Simulation summary

[DFT (PBEsol)] MnNbSi₂ (P2₁) (remark: another spin order may be lower): total spin moment per formula unit = 1.04 μB
[DFT (PBE)] TiFeSi (P-62m): total magnetization per formula unit = 0.4 μB
[DFT (r2SCAN)] SrCaO2 (I41/amd): total spin moment = 0.00 μB/formula unit
[DFT (r2SCAN)] KIrO2 (R-3m): total spin moment = 0.00 μB/formula unit
[r2SCAN+U] CuNbO3 (R3c): total magnetic moment = 0.00 μB/formula unit
[vdW-DF-cx] antifluorite K2ReCl6 (Fm-3m) (remark: not the ground state): net magnetic moment = 3.00 μB/formula unit
[r2SCAN+D4] Ac₂SiI₂ (R-3m): magnetic moment = 0.00 μB/formula unit
[r2SCAN+rVV10] BiBO3 (R-3c): total spin moment per formula unit = 0.00 μB
[r2SCAN+rVV10] Na₃GdBr₃Cl₃ (R3): total magnetic moment = 7.0 μB per formula unit
[DFT (PBEsol)] Sc₇Ge₂Te₂ (Imm2): total magnetic moment per formula unit = 0.00 μB
[hybrid DFT (HSE06)] LiAgO (I4/mmm): magnetic moment per formula unit = 0.00 μB
[DFT (r2SCAN)] Fe2VAl (P4/mmm): total spin moment = 0.00 μB per formula unit
[r2SCAN+D3] Mg(OH)2·H2O (P1): total spin moment per formula unit = 0.00 μB
[DFT (r2SCAN)] BaSrLuBiO₆ (P2₁): net moment = 0.00 μB/formula unit
[r2SCAN+rVV10] half-Heusler ZrPtSn: total spin moment per formula unit = 0.00 μB
[r2SCAN+U+rVV10] RbCoCl₃ (P6₃/mmc): net magnetic moment = 0.00 μB/formula unit
[DFT (PBEsol)] YPaIr₂Ge₄ (Immm): total magnetic moment = 0.00 μB/formula unit
[DFT (r2SCAN)] RhPd₂Be₃ (P-3m1): total spin moment per formula unit = 0.00 μB
[DFT (r2SCAN)] Ni₃Al₃Si₄ (I4mm): magnetic moment = 0.00 μB per formula unit
[DFT (r2SCAN)] Nb₅W₂ (I4/mmm): magnetic moment = 0.00 μB per formula unit
[DFT (r2SCAN)] IrPtCu₂Zn₄ (P4/mmm): total magnetic moment = 0.00 μB per formula unit
[DFT (PBEsol)] OsPt₄Ni₃ (I4/mmm) (remark: another spin order may be lower): total spin moment = 1.72 μB/formula unit
[DFT (r2SCAN)] Sr₂FeAl₃O₈ (P2₁): magnetic moment = 0.00 μB per formula unit
[DFT (r2SCAN)] Pd₄SbTe₇ (P3m1): magnetic moment = 0.00 μB/formula unit